Calculated properties

DFT-r2SCAN run on BeMoO4 [I-4], (123) facet finished: surface energy = 0.44 J/m2